First-principles data

crystal	symmetry	method	remark	result
TaTi3C4	I4/mmm	DFT-r2SCAN	-	cell volume V 332.8 Å³; number of formula units Z 4
Pd2Rb3CsH4	Amm2	DFT-r2SCAN	-	volume of the conventional unit cell 492.7 Å³; number of formula units Z 2
In2Ga4As5Sb	P3m1	DFT-r2SCAN	-	volume of the unit cell (Z = 1) 307.9 Å³
CrSrO4	P2_1/c	DFT-r2SCAN	-	unit cell volume (Z = 4) 343.7 Å³; volume per atom 14.32 Å³
NiPtHf2Si2	R3m	LAK	-	unit cell volume (hexagonal axes, 18 atoms) 317.2 Å³
SrMnSbF	P4/nmm	DFT-r2SCAN	-	unit cell volume (8 atoms) 176.9 Å³
Ga6P2As3Sb	Cm	PET-OMAD-S (machine-learned potential)	-	unit cell volume 543.1 Å³; number of formula units Z 2; volume per atom 22.63 Å³
Zr6CN5	Cmmm	DFT-PBEsol	-	conventional cell volume (Z = 2) 286.6 Å³
Ba2CaNBi	P4/mmm	PBE+D4	-	unit cell volume 156.9 Å³; number of atoms in the cell 5
Bi2CaO4	C2/m	HSE06+D3(BJ)	-	cell volume V (Z = 4) 453.7 Å³; volume per atom 16.20 Å³
CaYCu	I4mm	DFT-r2SCAN	-	unit cell volume 161.3 Å³; number of formula units Z 2
Ti2LuCsO6	Amm2	DFT-PBE	-	volume of the unit cell (20 atoms) 271.6 Å³
Co2HfSi2	Fmmm	DFT-r2SCAN	-	cell volume (20 atoms) 261.4 Å³; volume per atom 13.07 Å³
BiSbTe2	P3m1	PBE+D3(BJ)	-	cell volume (12 atoms) 389.7 Å³
RbLiNpBr5	C2/c	r2SCAN+rVV10	-	cell volume (32 atoms) 1129 Å³
SrMgMnPt2	I-4m2	DFT-PBEsol	not the ground state	unit cell volume (Z = 2) 202.2 Å³; volume per atom 20.22 Å³
HfNi4As4	Pm	r2SCAN+rVV10	-	unit cell volume 268.0 Å³; number of formula units Z 2; volume per atom 14.89 Å³
MgAsPN4	Cc	PET-MAD-S 1.6 (machine-learned potential)	-	volume of the conventional unit cell (Z = 4) 348.7 Å³
CuPtCo	Imm2	DFT-PBEsol	-	unit-cell volume 74.61 Å³; number of formula units Z 2
CuYO2	C2/m	optPBE-vdW	-	unit cell volume 125.9 Å³; number of formula units Z 2
CrLi2Se2	I-42d	r2SCAN+rVV10	-	unit cell volume 427.6 Å³; number of formula units Z 4; volume per atom 21.38 Å³
CdGa2GeAs4	I-42m	DFT-r2SCAN	-	unit-cell volume 383.5 Å³; number of formula units Z 2
BiSbS3	Pmn2_1	SevenNet-0+D3(BJ) (machine-learned potential)	-	cell volume V (20 atoms) 466.0 Å³; volume per atom 23.30 Å³
Cu6PtNi	P4/mmm	EAM (force field)	-	unit cell volume (Z = 1) 92.76 Å³; volume per atom 11.59 Å³
Nb5B2Si	I4/mcm	DFT-PBEsol	-	unit cell volume (Z = 4) 445.1 Å³; volume per atom 13.91 Å³
Y4AsTe3	Cmmm	r2SCAN+rVV10	-	volume of the unit cell (Z = 2) 446.7 Å³; volume per atom 27.92 Å³
PtTe2	R-3m	r2SCAN+rVV10	-	volume of the unit cell (hexagonal axes) 244.9 Å³; number of formula units Z 3; volume per atom 27.21 Å³
HfCd2O4	C2/m	MACE-MPA-0+D3(BJ) (machine-learned potential)	-	cell volume V 188.5 Å³; number of atoms in the cell 14; volume per atom 13.47 Å³
SrPbSn	P2/m	r2SCAN+rVV10	-	unit cell volume (6 atoms) 200.5 Å³; volume per atom 33.42 Å³
YCo3B2	P6/mmm	DFT (LDA)	-	unit cell volume 61.60 Å³; number of atoms in the cell 6
FeH2I5	P21/m	r2SCAN+U+rVV10	-	cell volume V 569.0 Å³; number of formula units Z 2
MoAl2ScO6	R-3m	r2SCAN+U	-	unit-cell volume (hexagonal axes, Z = 3) 314.7 Å³; volume per atom 10.49 Å³